Calculated properties

When MnZr2N3 in Immm is calculated with r2SCAN meta-GGA, the states at the Fermi level is 0.28 per eV per atom.
We ran r²SCAN+rVV10 with HSE06 band edges on TiO2(112) [I41/amd] on top of tetragonal Bi2OS2(001) and found that its valence offset (film less substrate) is -2.18 eV and its conduction offset (film less substrate) is 0.474 eV.